DFT results

At the MACE-MPA-0 (machine-learned potential) level, TaVMo (P3m1) shows a cell volume V (Z = 1) of 47.57 Å³ and a volume per atom of 15.86 Å³.
At the r2SCAN meta-GGA level, fcc Ir (Fm-3m) shows a cell volume V of 56.80 Å³ and a number of atoms in the cell of 4.
According to SOGGA11, MgYAg2 (P63/mmc) has a cell volume V of 184.8 Å³, a number of formula units Z of 2 and a volume per atom of 23.11 Å³.
According to MACE-MPA-0+D3(BJ) (machine-learned potential), GeSi2O6 (C2) has a cell volume V of 233.8 Å³, a number of formula units Z of 2 and a volume per atom of 12.99 Å³.
At the Stillinger-Weber (force field) level, CdS (P63mc) shows a cell volume V of 298.0 Å³, a number of formula units Z of 6 and a volume per atom of 24.83 Å³.
At the DFT (PBEsol) level, Mn2VB4 (P1) shows a cell volume V (14 atoms) of 110.1 Å³ and a volume per atom of 7.862 Å³.
According to r²SCAN+rVV10, ordered Cd0.25Zn0.75P2 (C2) has a cell volume V (48 atoms) of 974.4 Å³ and a volume per atom of 20.30 Å³.
At the DFT (PBEsol) level, AlInGa6N8 (Cm) shows a cell volume V of 374.9 Å³ and a number of formula units Z of 2.
At the GFN1-xTB (tight binding) level, RuCo3NiSi10 (Imm2) shows a cell volume V of 432.4 Å³, a number of atoms in the cell of 30 and a volume per atom of 14.41 Å³.
At the r2SCAN meta-GGA level, SnGe7 (Pmm2) shows a cell volume V of 194.2 Å³ and a number of atoms in the cell of 8.
At the PET-OMat-S (machine-learned potential) level, Co6Pd3PtNi6 (Fmm2) shows a cell volume V of 773.6 Å³, a number of formula units Z of 4 and a volume per atom of 12.09 Å³.
According to r²SCAN+SOC, Ca2Hf3ZrIr4 (C222) has a cell volume V of 440.1 Å³ and a number of formula units Z of 2.
According to r2SCAN meta-GGA, HgAl2SeTe3 (P1) has a cell volume V of 219.1 Å³ and a number of formula units Z of 1.
According to DFT (PBEsol), Pt4Cu5Ge (P-1) has a cell volume V (Z = 1) of 131.6 Å³.
According to r²SCAN+D4, ordered Al1.25Ga0.75NAs (Cm) has a cell volume V (32 atoms) of 526.6 Å³.
At the r²SCAN+U level, KCu3P3O8F6 (C2/c) shows a cell volume V of 1093 Å³ and a number of formula units Z of 4.
According to MACE-MPA-0 (machine-learned potential), Ag2PdSn (Pmm2) has a cell volume V of 146.0 Å³ and a number of formula units Z of 2.
At the PET-OMat-S+D3(BJ) (machine-learned potential) level, Mg2CdO3 (C2/c) shows a cell volume V of 258.7 Å³, a number of atoms in the cell of 24 and a volume per atom of 10.78 Å³.
At the MACE-MPA-0 (machine-learned potential) level, VNb2TaO8 (P2/m) shows a cell volume V (Z = 1) of 145.8 Å³ and a volume per atom of 12.15 Å³.
At the DFT (PBEsol) level, Cd3HgSe4 (R3m) shows a cell volume V (hexagonal axes) of 679.5 Å³ and a number of formula units Z of 3.
According to HSE06 hybrid DFT, In5Ga3P8 (R3m) has a cell volume V (hexagonal axes) of 1137 Å³ and a number of formula units Z of 3.
At the SCAN+rVV10 level, ordered Cd0.5Hg0.5O (P63/mmc) shows a cell volume V (8 atoms) of 130.4 Å³ and a volume per atom of 16.30 Å³.
At the r2SCAN meta-GGA level, Ba2MgIn3 (Cm) shows a cell volume V (12 atoms) of 396.8 Å³.
At the HSE06 hybrid DFT level, MnGa3 (Fmmm) shows a cell volume V of 268.1 Å³ and a number of atoms in the cell of 16.
At the r2SCAN meta-GGA level, ScZrN2 (P-3m1) shows a cell volume V (12 atoms) of 140.6 Å³ and a volume per atom of 11.72 Å³.
According to HSE06+D3(BJ), C4H10N2O4 (P21/c) has a cell volume V (Z = 2) of 338.2 Å³ and a volume per atom of 8.455 Å³.
At the PET-OMat-S (machine-learned potential) level, HfW2TiO8 (Immm) (remark: doubtful: it relaxed to a cell whose proportions differ from the given one's by over 8%) shows a cell volume V (24 atoms) of 289.5 Å³.
At the DFT (PBEsol) level, vacancy-ordered double perovskite Rb2PtCl6 (Fm-3m) shows a cell volume V (Z = 4) of 965.7 Å³ and a volume per atom of 26.82 Å³.
At the MACE-MPA-0 (machine-learned potential) level, Sn2CdZnO4 (Pm) shows a cell volume V of 130.8 Å³, a number of formula units Z of 1 and a volume per atom of 16.36 Å³.
At the MACE-MPA-0 (machine-learned potential) level, FeNiSi2O6 (R-3) shows a cell volume V (hexagonal axes, Z = 3) of 333.0 Å³.
At the r²SCAN+rVV10 level, TlAgUS3 (Cmcm) shows a cell volume V of 584.6 Å³ and a number of atoms in the cell of 24.
According to B3LYP, La7Ag8ScO16 (R-3m) has a cell volume V (hexagonal axes) of 1855 Å³ and a number of formula units Z of 3.